DFT results

Calculations on K2CaNpTe4 (P2/m) with r2SCAN+rVV10 yield a ΔEf of -1.44 eV atom⁻¹.